Computed values

Crystal; Space group; Functional; Result
B2 RuAl; Pm-3m; rSCAN; "conventional cell volume (2 atoms) 26.59 Å³; volume per atom 13.29 Å³"
Pt6HfGe4; P-6m2; HSE06; conventional cell volume (11 atoms) 178.4 Å³
cubic CoMgSb; F-43m; MS2; conventional cell volume (Z = 4) 213.9 Å³
hexagonal MgZrTe2; P6_3/mmc; MS2; "conventional cell volume (Z = 2) 198.1 Å³; volume per atom 24.76 Å³"